Computed values

Compound, Space group, Case, Theory, Remark, Surface energy per unit area [J/m2]
(011) orthorhombic Mg3RhIn surface, "Cmcm, orthorhombic", -, DFT (r2SCAN), -, 1.06
(010) monoclinic CsRb4F5 surface, "C2/m, monoclinic", 8.0 Å thick film, DFT (PBEsol), -, 0.31
(001) tetragonal NbPt8 surface, "I4/mmm, tetragonal", 3.9 Å thick film, rMS-RPBEl, doubtful: it includes the strain energy of another functional's geometry, 2.28
TiNi2Cu, P4/mmm, "(110) surface, 10.7 Å film", DFT (PBEsol), -, 1.92
(11-26) rhombohedral As2SeS2 surface, "R-3m, rhombohedral", -, r2SCAN+rVV10, perhaps lowered by a distortion, 0.18
(110) CsCl-type KF surface, -, 13.5 Å thick film, PET-MAD-S 1.6 (machine-learned potential), -, 0.39
(11-20) trigonal K5BaNb6O18 surface, "P-3m1, trigonal", -, DFT (r2SCAN), -, 1.08
(011) orthorhombic CdSnAsP surface, "I212121, orthorhombic", -, DFT (r2SCAN), -, 0.63
(010) orthorhombic ZnBe3Te4 surface, "Pmn21, orthorhombic", -, DFT (r2SCAN), -, 0.37
(111) orthorhombic PrCuGe2 surface, "Cmcm, orthorhombic", -, r2SCAN+rVV10, -, 1.17
(010) orthorhombic NiAsS surface, "Pca21, orthorhombic", 16.8 Å thick film, DFT (r2SCAN), -, 0.71
(001) tetragonal IrAu4Zn5 surface, "P4/mmm, tetragonal", "terminated by half a plane of Zn over Au, Zn, Au, Zn and Ir", DFT (r2SCAN), -, 1.13
(11-20) hexagonal Zr2In surface, "P63/mmc, hexagonal", -, DFT (r2SCAN), -, 1.55
(110) orthorhombic BaSrSnSe4 surface, "Ama2, orthorhombic", terminated by Se over Se and Se, r2SCAN+rVV10, -, 0.39
Hf2VFeAl2, Cmcm, (010) surface, DFT (r2SCAN), -, 2.08
(113) tetragonal Hf2CoAl8 surface, "P4/mmm, tetragonal", treated as non-magnetic, DFT (r2SCAN), -, 1.42
(0001) rhombohedral LiFe6Ge4 surface, "R-3m, rhombohedral", -, DFT (r2SCAN), -, 1.36
(100) monoclinic Cu2CdGeTeSe3 surface, "Cm, monoclinic", -, DFT (r2SCAN), may be polar, 0.43
(310) thiospinel CoRh2S4 surface, "Fd-3m, cubic", -, r2SCAN+rVV10, -, 1.39
(01-12) rhombohedral CuNiO3 surface, "R-3, rhombohedral", -, DFT (r2SCAN), -, 1.02
(21-34) rhombohedral Ta6Ni7Sn7 surface, "R3, rhombohedral", treated as non-magnetic, DFT (r2SCAN), -, 1.89
(110) fluorite-type PtAl2 surface, -, terminated by half a plane of PtAl2 over PtAl2, DFT (r2SCAN), -, 1.54
(010) orthorhombic Pd6AgZn2 surface, "Fmmm, orthorhombic", 10.9 Å thick film, DFT (r2SCAN), -, 1.63
(101) tetragonal Na8BeAl4Si7O24Cl2 surface, "P-4, tetragonal", -, DFT (r2SCAN), perhaps lowered by a distortion, 0.94